First-principles data

According to r2SCAN meta-GGA, NbV2CrN4 in Cmmm (remark: another spin order may be lower) has a net magnetic moment of 5.80 μB/formula unit.
At the DFT-LDA level, FeTiSb in P6_3mc (remark: other calculations of this phase find no net moment) shows a net magnetic moment of 0.77 μB/formula unit.
At the HSE06 hybrid DFT level, CuCrBa4F12 in C2/m (remark: another spin order may be lower) shows a net magnetic moment of 3.00 μB/formula unit.
At the DFT (PBEsol) level, VCo in Pm-3m shows a net magnetic moment of 1.83 μB/formula unit.
According to r2SCAN meta-GGA, NiPI7 in P6_3 has a net magnetic moment of 2.00 μB/formula unit.
At the r2SCAN meta-GGA level, half-Heusler RuNbSb in F-43m shows a net magnetic moment of 0.00 μB/formula unit.
According to r2SCAN+rVV10, RbTlS in F-43m has a net magnetic moment of 0.00 μB/formula unit.
At the r2SCAN meta-GGA level, Re2TaSi2 in I4/mmm shows a net magnetic moment of 0.00 μB/formula unit.
According to WC, Ni4PdPtFe2 in Pmm2 (remark: another spin order may be lower) has a net magnetic moment of 9.35 μB/formula unit.
At the r2SCAN+U level, Zn4Ni3O8 in I4/mmm shows a net magnetic moment of 0.00 μB/formula unit.
According to r2SCAN meta-GGA, Ni2In-type GaPtMn has a net magnetic moment of 4.07 μB/formula unit.
According to DFT (PBEsol), SnFeU in P-62m (remark: doubtful; another spin order may be lower) has a net magnetic moment of 1.12 μB/formula unit.